Compound & Symmetry & Method & Result \\
\hline
Sr8AgGa2 & Cm & r2SCAN meta-GGA & volume of the conventional unit cell 935.7 Å³; number of formula units Z 2; volume per atom 42.53 Å³ \\
tetragonal AlInP₂ & P4̄m2 & DFT-LDA & unit-cell volume 178.6 Å³; number of formula units Z 2 \\
cubic AgFe₄Hf & F4̄3m & DFT-LDA & volume of the unit cell 299.7 Å³; number of atoms in the cell 24; volume per atom 12.49 Å³ \\
triclinic C₁₆H₂₂Br₆F₂N₂Si & P1̄ & rVV10 & conventional cell volume 572.5 Å³; number of formula units Z 1; volume per atom 11.68 Å³ \\
B2 AlNi & Pm3̄m & PET-OMat-S (machine-learned potential) & unit cell volume (2 atoms) 24.03 Å³; volume per atom 12.02 Å³ \\
rhombohedral ScAgSe₂ & R3̄m & HSE06 hybrid DFT & unit cell volume (hexagonal axes, Z = 3) 265.8 Å³ \\
tetragonal TlNaTe₂ & I4̄2d & r2SCAN+rVV10 & cell volume 620.0 Å³; number of atoms in the cell 16; volume per atom 38.75 Å³ \\
NiCu5Zn2 & Pbam & r2SCAN meta-GGA & volume of the unit cell 187.4 Å³; number of atoms in the cell 16; volume per atom 11.71 Å³ \\